InScPt2Ga2 (P-3m1)
functional: DFT (PBEsol)
unit-cell volume: 101.9 Å³
number of formula units Z: 1